DFT results

r²SCAN predicts that tetragonal Ti2Ir3Zn (space group P4/mmm) has a quadrupole coupling size (Zn) of 2.77 MHz and a highest NQR line (Zn) of 0.830 MHz.
r²SCAN predicts that a neutral zirconium monovacancy in rhombohedral ordered Hf0.75Zr0.25N (space group R3m) (32-atom supercell, referenced to the pure elements) has a formation energy of 3.3 eV.
HSE gives Ca2Ga4SnGe (space group Cmmm) a density of states within about 0.4 eV of the Fermi level of 0.339 states/eV per atom.
GGA-PBEsol predicts that monoclinic RhSnS (space group P21/c) has an onset of strong absorption (10 per μm) of 0.914 eV, a reflectance at 589 nm of 50.46 %, a refractive index at 589 nm of 4.620, an extinction coefficient at 589 nm of 2.391, a refractive index at 193 nm of 1.448 and an extinction coefficient at 193 nm of 1.971.
r²SCAN gives Sr2CaAlWN5 (space group P-1) a magnetic moment of 0.0 μB per atom.
r²SCAN gives trigonal RbInW2O8 (space group P-3m1) a distance to the next valence band of 0.00 eV.
r²SCAN gives tetragonal VSeBr (space group I-4m2) a volume of 24 Å³ per atom.
r2SCAN+rVV10 predicts that K2BaHgBi2 (space group Pmc21) has a states at the Fermi level per eV per atom of its element (Ba 5d) of 0.004, a states at the Fermi level per eV per atom of its element (Hg 5d) of 0.001, a states at the Fermi level per eV per atom of its element (Bi 6s) of 0.00 and a states at the Fermi level per eV per atom of its element (Bi 6p) of 0.036.